First-principles data

Q: What does r²SCAN give for NiPd3Zn [No. 129] (remark: the magnetic order is undecided)?
A: The total spin moment is 1.03 μB per formula unit.

Task: estimate the r²SCAN result for TaMoAs2S4 [No. 10].
Answer: net magnetic moment 0.00 μB per formula unit

Q: What does r2SCAN+rVV10 give for HfSnO3 [R-3]?
A: The total magnetic moment is 0.00 μB per formula unit.

Q: What does r²SCAN give for UPt [No. 63] (remark: doubtful: this method may have relaxed the cell to another structure than the given one; other calculations of this phase find no net moment)?
A: The magnetic moment per formula unit is 1.23 μB.

Q: What does DFT-LDA give for Heusler Ni2TiGa [Fm-3m]?
A: The total magnetic moment is 0.00 μB per formula unit.

Task: estimate the r²SCAN result for RhB [No. 194].
Answer: total magnetic moment 0.00 μB per formula unit

Q: What does r²SCAN give for Sc3PaS6 [No. 11]?
A: The magnetic moment per formula unit is 1.43 μB.

Task: estimate the r²SCAN result for Y2Re3Ir [No. 194].
Answer: total spin moment 0.00 μB per formula unit

Task: estimate the r²SCAN result for CaGe2O5 [No. 55].
Answer: total magnetic moment 0.00 μB per formula unit

Task: estimate the r2SCAN+U result for TaW3O12(NO2) [R-3m].
Answer: total magnetic moment 0.00 μB per formula unit

Q: What does DFT-LDA give for Fe2Co2Pd [No. 107] (remark: another spin order may be lower)?
A: The net moment is 8.74 μB/formula unit.

Q: What does r²SCAN give for BaLa2NbN4F [No. 140]?
A: The magnetic moment is 0.00 μB per formula unit.

Q: What does HSE give for CeSb [Fm-3m] (remark: other calculations of this phase find no net moment)?
A: The magnetic moment is 1.01 μB per formula unit.

Task: estimate the r²SCAN result for BaAg2Te2O8 [No. 5].
Answer: magnetic moment 0.00 μB per formula unit

Task: estimate the r2SCAN+rVV10 result for CsTiI3 [No. 194].
Answer: magnetic moment per formula unit 0.00 μB

Q: What does r²SCAN give for KAgReBr6 [No. 149] (remark: another spin order may be lower)?
A: The magnetic moment is 3.00 μB/formula unit.

Task: estimate the HISS result for Fe2Se3O12 [No. 14] (remark: not the ground state).
Answer: magnetic moment 10.00 μB/formula unit

Q: What does HSE give for Mg3Be2O2N2 [No. 166]?
A: The net magnetic moment is 0.00 μB per formula unit.

Q: What does r2SCAN+rVV10 give for CsNdCuTe3 [No. 63] (remark: 4f moments left out)?
A: The total spin moment is 0.00 μB per formula unit.

Q: What does r²SCAN give for CsNa2Sc2TiSe6 [No. 164] (remark: the magnetic order is undecided)?
A: The magnetic moment is 1.00 μB/formula unit.

Task: estimate the r2SCANh result for LuBiO3 [No. 36].
Answer: total magnetic moment per formula unit 0.00 μB

Task: estimate the r2SCAN+U+rVV10 result for Rb2LiMoCl6 [No. 146] (remark: the magnetic order is undecided).
Answer: magnetic moment per formula unit 1.0 μB

Task: estimate the r2SCAN+U+rVV10 result for NH4VBr3 [No. 173].
Answer: net magnetic moment 0.00 μB/formula unit

Q: What does HSEsol give for PtCo2Pd [P3m1] (remark: another spin order may be lower)?
A: The net moment per formula unit is 4.61 μB.

Q: What does r²SCAN give for Sc2NbO5 [No. 12]?
A: The magnetic moment per formula unit is 1.00 μB.

Q: What does r²SCAN give for enstatite (MgSiO3)?
A: The total magnetic moment is 0.00 μB per formula unit.

Q: What does r²SCAN give for Ag2ZrGe2O7 [No. 2]?
A: The total magnetic moment per formula unit is 0.00 μ_B.

Task: estimate the GGA-PBEsol result for Sc2RuCo3 [No. 166] (remark: doubtful: two programs disagree under PBEsol).
Answer: net moment per formula unit 1.60 μB

Task: estimate the r²SCAN result for FeSO4 [No. 31] (remark: not the ground state).
Answer: total magnetic moment 4.00 μB/formula unit

Task: estimate the r²SCAN result for Sr2MnSO6 [No. 225] (remark: not the ground state).
Answer: total magnetic moment 5.0 μB per formula unit

Task: estimate the r2SCAN+U+rVV10 result for KCoO2 [No. 166].
Answer: net moment per formula unit 0.00 μB

Q: What does r2SCAN+rVV10 give for CsSr2Sb [No. 225] (remark: the magnetic order is undecided)?
A: The net moment per formula unit is 1.59 μB.